Calculated properties

At the r2SCAN+rVV10 level, C8H9NS [P21/c] shows a B/G of 2.15, a speed of sound (longitudinal) of 3.86 km s⁻¹, a transverse sound velocity of 2.07 km s⁻¹, an average acoustic velocity of 2.31 km s⁻¹, a Debye temperature θD of 324 K and a κph,min of 0.98 W/(m K).
At the r2SCAN+rVV10 level, Tl4PuS4 [C2/m] shows an in-plane electron effective mass of 5.2 m_e, an electron effective mass mn* (density of states) of 5.3 m_e, a NC (300 K) of 3.1e+20 per cm³, a CB1–CB2 separation within the CBM spin channel of 0.04 eV, an energy separation to the opposite-spin conduction band minimum of 1.05 eV and a hole effective mass of 0.97 m_e.
According to r2SCAN, TaFeCoSi [F-43m] (remark: without LO-TO splitting) has a highest optical phonon frequency at Γ of 294 cm^-1.
According to r2SCAN, Ca2AgAl4Si3 [P-4m2] has a formation energy from the elements of -0.23 eV per atom.